First-principles data

According to PBEsol+DMFT, NbWCo₉Cu [#160] has an electronic specific-heat coefficient γ of 111.97 mJ/(mol K²). At the PBEsol+DMFT level, AuAgNi₂In [#160] shows an electronic specific-heat coefficient γ of 18.805 mJ/(mol K²). At the PBEsol+DMFT level, Ni₃Sb₄ [#12] (under 7.5 GPa) shows an electronic specific-heat coefficient γ of 7.826 mJ/(mol K²). According to PBEsol+DMFT, a (101)-oriented Hf₅MnRh₄ surface [#123] (thickness t = 9.4 Å) has an electronic specific-heat coefficient γ of 26.31 mJ/(mol K²). According to PBEsol+DMFT, TaVCN [#164] has an electronic specific-heat coefficient γ of 9.772 mJ/(mol K²). According to PBEsol+DMFT, Nb4N3 [Fmmm] has an electronic specific-heat coefficient γ of 7.959 mJ/(mol K²). According to PBEsol+DMFT, ZrNi₄Ag [#216] (+1.2% isotropic strain within the (001) plane) has an electronic specific-heat coefficient γ of 14.364 mJ/(mol K²). At the PBEsol+DMFT level, SnCu₃O₄ [#7] shows an electronic specific-heat coefficient γ of 31.872 mJ/(mol K²).